First-principles data

Crystal	Space group	Theory	Result
L10 FePd	-	DFT (PBE)	unit-cell volume 28.00 Å³; number of atoms in the cell 2
ThTe2	Pnma	r2SCAN+rVV10	cell volume (12 atoms) 379.7 Å³
Mg2AgRh	Fm-3m	BLYP	unit cell volume (16 atoms) 276.3 Å³; volume per atom 17.27 Å³
InTlMnNa3	C2221	DFT (PBE)	conventional cell volume 1338 Å³; number of atoms in the cell 48
AuRh3La2	R-3m	optB86b-vdW	volume of the unit cell (hexagonal axes, Z = 3) 347.5 Å³; volume per atom 19.31 Å³
In2AuPd2Ag	P3m1	PET-OMAD-S (machine-learned potential)	conventional cell volume (Z = 1) 102.1 Å³
ZnSe	R3m	Stillinger-Weber (force field)	unit-cell volume (hexagonal axes, 24 atoms) 546.6 Å³; volume per atom 22.78 Å³
W3Ta	Fm-3m	r2SCAN+rVV10	cell volume 258.9 Å³; number of atoms in the cell 16
AuLi4NI2	Immm	PBEsol+U	unit cell volume (16 atoms) 329.4 Å³
BaZnSe2	Pnma	r2SCAN+rVV10	volume of the unit cell (16 atoms) 463.2 Å³; volume per atom 28.95 Å³
1T-TiSe2	P-3m1	r2SCAN+D3(BJ)	cell volume 65.30 Å³; number of formula units Z 1; volume per atom 21.77 Å³
Zn4SSeTe2	Pmm2	PET-MAD-S 1.6 (machine-learned potential)	unit-cell volume (8 atoms) 164.1 Å³; volume per atom 20.51 Å³
ZrTe	P-6m2	DFT (PBE)	unit cell volume (2 atoms) 48.52 Å³; volume per atom 24.26 Å³
ordered ScTiNi4Al0.5Ga1.5	Cm	DFT (PBEsol)	unit cell volume 431.0 Å³; number of atoms in the cell 32
Ti5NbRu6	Immm	DFT (r2SCAN)	unit-cell volume 351.4 Å³; number of formula units Z 2; volume per atom 14.64 Å³
GaTlK2O4	I-4	DFT (r2SCAN)	volume of the unit cell (Z = 2) 269.8 Å³; volume per atom 16.86 Å³
WTa2ZrC4	C2/m	BEEF-vdW	unit cell volume (Z = 2) 182.5 Å³
TiMgO3	Cmcm	r2SCAN+D3(BJ)	conventional cell volume (20 atoms) 190.8 Å³
LaAl12	I4/mmm	DFT (r2SCAN)	unit cell volume (26 atoms) 459.7 Å³
stannite Ag2ZnSiSe4	I-42m	r2SCAN+D3(BJ)-ATM	unit cell volume (Z = 2) 381.1 Å³
Ni4PtFe2	Imm2	PET-OMat-S (machine-learned potential)	unit cell volume (14 atoms) 166.2 Å³; volume per atom 11.87 Å³
2H-SiC	P63mc	DFT (r2SCAN)	unit cell volume 41.35 Å³; number of atoms in the cell 4
ordered In0.5Ga0.5S0.25Se0.75	Cm	PET-OMat-S+D3(BJ) (machine-learned potential)	unit-cell volume 416.3 Å³; number of atoms in the cell 16; volume per atom 26.02 Å³
Al2GaBP4	Pm	optPBE-vdW	unit cell volume (Z = 1) 147.9 Å³; volume per atom 18.49 Å³